Computed values

Compound, Symmetry, Functional, ρ [g/cm^3]
Rh₂PdPt₆, C2/m, r2SCAN, 18.1